First-principles data

* sodium palladium hydride (Na3PdH4) [Pmn2_1]: DFT-r2SCAN unscreened Drude ħω_p 2.73 eV, minimum Drude plasma frequency over polarization directions 1.76 eV, energy of the lowest-lying plasmon 2.70 eV, interband transition threshold 1.02 eV, transparency window width above the plasmon energy 0.45 eV, −ε1/ε2 at 633 nm 0.19
* intermetallic Ta5Ir4Au [P4/mmm]: DFT-r2SCAN unscreened Drude ħω_p 6.39 eV, minimum Drude plasma frequency over polarization directions 5.18 eV, energy of the lowest-lying plasmon 14.74 eV, solar absorptance at zero transmittance 39 %, visible transmittance T_vis at a film thickness of 10 nm 22 %, spectral width of the hyperbolic regime 0.00 eV
* TaNi4Cu [F-43m]: DFT-r2SCAN unscreened Drude ħω_p 3.12 eV, energy of the lowest-lying plasmon 15.73 eV, −ε1/ε2 at 633 nm 0.44, solar absorptance at zero transmittance 36 %, visible transmittance T_vis at a film thickness of 10 nm 23 %, avg. Im ε_inter for λ from 800 to 2500 nm 67
* intermetallic ScMg2Pd [F-43m]: DFT-r2SCAN unscreened Drude ħω_p 4.31 eV, energy of the lowest-lying plasmon 12.31 eV, solar absorptance at zero transmittance 42 %, visible transmittance T_vis at a film thickness of 10 nm 35 %, avg. Im ε_inter for λ from 800 to 2500 nm 31
* MgAg2ZnAl [P3m1]: DFT-r2SCAN unscreened Drude ħω_p 6.76 eV, minimum Drude plasma frequency over polarization directions 6.70 eV, energy of the lowest-lying plasmon 9.82 eV, solar absorptance at zero transmittance 35 %, visible transmittance T_vis at a film thickness of 10 nm 20 %, spectral width of the hyperbolic regime 0.00 eV
* Pd8Ge2As [C2/m]: DFT-r2SCAN unscreened Drude ħω_p 4.60 eV, minimum Drude plasma frequency over polarization directions 3.52 eV, −ε1/ε2 at 633 nm 0.05, solar absorptance at zero transmittance 42 %, visible transmittance T_vis at a film thickness of 10 nm 25 %, spectral width of the hyperbolic regime 0.00 eV
* SrCaLa2Ni [P4/mmm]: DFT-r2SCAN unscreened Drude ħω_p 2.83 eV, minimum Drude plasma frequency over polarization directions 2.75 eV, energy of the lowest-lying plasmon 9.47 eV, −ε1/ε2 at 633 nm 0.39, solar absorptance at zero transmittance 41 %, visible transmittance T_vis at a film thickness of 10 nm 33 %
* silver selenide (Ag7Se) [Fm-3m]: DFT-r2SCAN unscreened Drude ħω_p 4.99 eV, −ε1/ε2 at 633 nm 1.3, solar absorptance at zero transmittance 31 %, visible transmittance T_vis at a film thickness of 10 nm 35 %, avg. Im ε_inter for λ from 800 to 2500 nm 46
* titanium nitride (TiN) [P6_3/mmc]: DFT-r2SCAN unscreened Drude ħω_p 5.61 eV, minimum Drude plasma frequency over polarization directions 5.24 eV, energy of the lowest-lying plasmon 2.71 eV, interband transition threshold 0.82 eV, transparency window width above the plasmon energy 0.00 eV, −ε1/ε2 at 633 nm 0.48 [measured: TiN (Fm-3m): plasma energy = 7 eV]
* barium calcium lanthanum sulfide (Ba2CaLaS4) [P2/m]: r2SCAN+rVV10 unscreened Drude ħω_p 3.18 eV, minimum Drude plasma frequency over polarization directions 3.01 eV, energy of the lowest-lying plasmon 1.42 eV, transparency window width above the plasmon energy 2.07 eV, solar absorptance at zero transmittance 70 %, visible transmittance T_vis at a film thickness of 10 nm 93 %
* Pd8AgSb2 [Immm]: DFT-r2SCAN unscreened Drude ħω_p 4.70 eV, minimum Drude plasma frequency over polarization directions 4.12 eV, −ε1/ε2 at 633 nm 0.47, solar absorptance at zero transmittance 35 %, visible transmittance T_vis at a film thickness of 10 nm 27 %, spectral width of the hyperbolic regime 0.00 eV
* La2Pd3InAl4 [P-4m2]: DFT-r2SCAN unscreened Drude ħω_p 3.93 eV, minimum Drude plasma frequency over polarization directions 2.53 eV, energy of the lowest-lying plasmon 12.95 eV, −ε1/ε2 at 633 nm 0.16, solar absorptance at zero transmittance 40 %, visible transmittance T_vis at a film thickness of 10 nm 29 %
* intermetallic Zr2Pd9Bi [P4/mmm]: DFT-r2SCAN unscreened Drude ħω_p 2.50 eV, minimum Drude plasma frequency over polarization directions 1.49 eV, solar absorptance at zero transmittance 42 %, visible transmittance T_vis at a film thickness of 10 nm 11 %, spectral width of the hyperbolic regime 0.00 eV, avg. Im ε_inter for λ from 800 to 2500 nm 33
* intermetallic NiAgBi2 [P-3m1]: DFT-r2SCAN unscreened Drude ħω_p 5.37 eV, minimum Drude plasma frequency over polarization directions 3.90 eV, energy of the lowest-lying plasmon 14.17 eV, −ε1/ε2 at 633 nm 0.36, solar absorptance at zero transmittance 34 %, visible transmittance T_vis at a film thickness of 10 nm 20 %
* intermetallic CaAg8Ga4 [I4/mmm]: DFT-r2SCAN unscreened Drude ħω_p 5.37 eV, minimum Drude plasma frequency over polarization directions 4.89 eV, energy of the lowest-lying plasmon 8.49 eV, −ε1/ε2 at 633 nm 0.80, solar absorptance at zero transmittance 26 %, visible transmittance T_vis at a film thickness of 10 nm 23 %
* calcium rhodium arsenide (Ca2Rh2As) [Fdd2]: DFT-r2SCAN unscreened Drude ħω_p 2.05 eV, minimum Drude plasma frequency over polarization directions 1.69 eV, energy of the lowest-lying plasmon 10.86 eV, solar absorptance at zero transmittance 51 %, visible transmittance T_vis at a film thickness of 10 nm 34 %, spectral width of the hyperbolic regime 0.00 eV